We ran HSE on Sc6InBi2S3 [C2/m] and found that its conventional cell volume (Z = 2) is 511.2 Å³ and its volume per atom is 21.30 Å³.
When MgAlSi10BO24 [P1] is calculated with r²SCAN, the conventional cell volume is 764.0 Å³ and the number of atoms in the cell is 37.
We ran r²SCAN on InGa3As3P [R3m] and found that its conventional cell volume (hexagonal axes) is 564.1 Å³, its number of atoms in the cell is 24 and its volume per atom is 23.51 Å³.
We ran HSE on LaZrZn2Sb2 [P-3m1] and found that its conventional cell volume is 139.8 Å³ and its number of atoms in the cell is 6.